Lu<sub>2</sub>Cu<sub>3</sub>FeO<sub>6</sub> [C2/m]
functional: r2SCAN+U
unit cell volume (24 atoms): 322.8 Å³